Computed values

Compound	Space group	Case	Theory	Remark	Result
monoclinic Gd2MoO6	-	(100) face, outermost layer O, subsurface O and Gd	r²SCAN	-	surface energy per unit area 1.02 J m⁻²
Sr2CaP2	Ibam	Cr_{Ca} defect	r2SCAN+rVV10 with HSE06 band edges	-	(2+/1+) defect level above the top of the valence band 0.31 eV; (2+/1+) defect level below the bottom of the conduction band 1.65 eV; (1+/0) defect level above the top of the valence band 0.73 eV; (1+/0) defect level below the bottom of the conduction band 1.23 eV; (0/1−) defect level above the top of the valence band 1.15 eV; (0/1−) defect level below the bottom of the conduction band 0.81 eV
TaNbMo2C2	P3m1	V_{C}^0 defect (next to 3 Mo and 3 Ta), 24-atom cell, from the pure elements	PET-OMat-S (machine-learned potential)	-	defect formation enthalpy ΔHf 2.07 eV
V2WSi2	P4/mbm	(100) face, 19.3 Å film	LDA	doubtful: it includes the strain energy of another functional's geometry	surface energy per unit area 2.83 J m⁻²
Cu4MnS4	I-42m	-	r²SCAN	-	atomic volume 16.8 A^3/atom
film of 3C-Ag(100) on tetragonal Rb2HgO2(001)	-	-	r2SCAN+rVV10	-	closest atomic contact across the interface 3.84 Å; interfacial dipole energy 1.44 eV
KBr2F11	I4/mcm	-	r²SCAN	-	energy above the ground-state hull 11 meV per atom; atomisation energy per atom 2.25 eV atom⁻¹; density 2.75 g/cm3
IrVO3	P4/nmm	-	r2SCAN+U	-	calculated band-gap energy 0.00 eV
I4/mmm VNi3(101) on Pm-3m LaAlO3(110)	-	-	r2SCAN+rVV10 with HSE06 band edges	this method failed a lab check: a barrier's change between two metals on one substrate	n-SBH 1.16 eV; p-SBH 3.71 eV
Li4InAsO6	C2	-	r²SCAN	-	energy above the ground-state hull 89 meV per atom; atomisation energy per atom 4.34 eV atom⁻¹; density 4.62 g/cm3
Rb2HfIBr5	I4mm	+2.25% shear strain between [110] and [001]	r2SCAN0	-	calculated smallest direct gap 4.719 eV
columbite CoNb2O6	-	-	HSE06	-	calculated smallest direct gap 3.67 eV
Ag2Ga2TeSe3	C2	Si_{Ga} defect, in the growth that favours it most	r2SCAN+rVV10 with HSE06 band edges	-	formation energy (charge +1, Fermi level at VBM) -0.14 eV; formation energy (charge 0, Fermi level at VBM) 1.21 eV; formation energy (charge -1, Fermi level at VBM) 2.93 eV
PdNi2Al3	P4/mmm	(101) face, 11.1 Å film	PBEsol	-	average DOS within approximately ±0.2 eV of the Fermi level 0.471 states/eV per atom
Mg5ZnSe3Te3	P3m1	-0.75% biaxial strain in the (11-20) plane	r²SCAN	-	electron effective mass 0.20 m_e
Cu2InGaS4	I-4	-	r2SCANh	-	calculated band-gap energy 1.55 eV
Bi2TeO5	P21/c	-	r²SCAN	-	C44 19.1 GPa; C55 26.0 GPa; C66 30.9 GPa; C15 8.2 GPa; C25 19.1 GPa; C35 8.1 GPa
KHf2Pt2BiSb2	P3m1	-	r²SCAN	-	density 9.61 g/cm3; atomisation energy per atom 4.84 eV atom⁻¹
Sr4LaY3Te8	R-3m	-	r2SCAN+rVV10	-	Drude plasma frequency 3.62 eV; rms electron group velocity at EF 6.11 ×10⁵ m/s; resistivity–mean free path product (ρλ) 23.9 ×10⁻¹⁶ Ω m²; minimum plasma frequency 3.02 eV; largest intraband plasma frequency 3.89 eV; ρλ along the most favorable axis 21.0 ×10⁻¹⁶ Ω m²
CaMg3Ge2	C2/m	-	r²SCAN	-	reflectance at a wavelength of 450 nm 55 %; reflectance at a wavelength of 550 nm 56 %; reflectance at a wavelength of 633 nm 53 %; reflectance at a wavelength of 650 nm 53 %
CrI2F2	Cmmm	-	r2SCAN+U+rVV10	-	magnitude of the I quadrupole coupling constant 1107 MHz; highest pure quadrupole resonance frequency of iodine 294 MHz; zz component of the F electric-field-gradient tensor in its principal axis system 8.44 ×10²¹ V/m²; asymmetry parameter η of the F EFG tensor 0.94
Al2Se3S2	Cm	-	HSE06	-	calculated band-gap energy 2.70 eV
RbKMg2BiSb	Amm2	-	PBEsol	-	density 4.194 g/cm3; average nearest-neighbour interatomic distance 3.177 Å; unit cell dimension a 9.750 Å; unit-cell parameter b 9.710 Å; cell length c 16.86 Å
RhPt6In	C2/m	-	r²SCAN	-	rhodium site moment 0.85 μ_B